Calculated properties

According to DFT-r2SCAN, pseudocubic Si3P4 (100) (space group P-43m) (outermost layer Si, subsurface 2 P and, on the other side, outermost layer 2 P, subsurface 2 Si) has a mean surface energy of 0.83 J/m², an empty surface states below conduction bottom of 0.10 eV and a mean tensile surface stress averaged over directions of 1.1 N/m.

According to DFT-r2SCAN, Ir1 Re1 (space group P-6m2) has a volume of 14.3 Å³/atom.

According to DFT-r2SCAN, Y3CuSiS7 (space group P63) (remark: without LO-TO splitting) has a top optical phonon of 560 cm-1.

At the DFT-HSE06 level, In1 K1 Te2 (space group I4/mcm) shows a computed least direct gap of 1.99 eV and a computed band gap with spin-orbit coupling of 1.57 eV.